Simulation summary

Q: What does G0W0@r2SCAN give for Nb₂Se₃ (niobium selenide) in P2₁/m?
A: The narrowing of the bands at the Fermi level by G0W0 from r2SCAN is -1 %, the occupied bandwidth by G0W0 from r2SCAN is 6.64 eV and the quasiparticle weight Z at the Fermi level by G0W0 from r2SCAN is 0.667.